- HfZr3Cu2 intermetallic [P4mm]: r2SCAN ⟨q_Bader⟩(Cu) -1.25 e
- Ca2NAt [R-3m]: r2SCAN ⟨q_Bader⟩(Ca) 1.43 e, ⟨q_Bader⟩(N) -2.06 e, ⟨q_Bader⟩(At) -0.81 e